First-principles data

Within r²SCAN, NiSbSe (space group P213) is found to have a volume of the conventional unit cell of 227.0 Å³, a number of formula units Z of 4 and a volume per atom of 18.92 Å³.

AsZrN2Cl (space group I-4m2) was studied in r²SCAN, where its unit cell volume (10 atoms) equals 165.5 Å³ and its volume per atom equals 16.55 Å³.

Within r2SCAN+rVV10, Hg3PI3 (space group Pm) is found to have a volume of the conventional unit cell of 237.5 Å³ and a number of formula units Z of 1.

Within PET-MAD-S 1.6 (machine-learned potential), Cu3TaS3Te (space group R3m) is found to have a cell volume V (hexagonal axes, 24 atoms) of 529.4 Å³.

Within r2SCAN+U, SrFeSi2O6 (space group Cmcm, no. 63) is found to have a volume of the conventional unit cell (40 atoms) of 582.4 Å³.

TlSr16Hf7O32 (space group P2/m, no. 10) was studied in r²SCAN, where its unit cell volume equals 859.6 Å³ and its number of formula units Z equals 1.

Within LDA, KBaP (space group F-43m, no. 216) is found to have a volume of the unit cell of 410.5 Å³, a number of formula units Z of 4 and a volume per atom of 34.21 Å³.

Within PET-OMAD-S+D3(BJ) (machine-learned potential), ε-GaSe is found to have a cell volume V of 182.9 Å³ and a number of atoms in the cell of 8.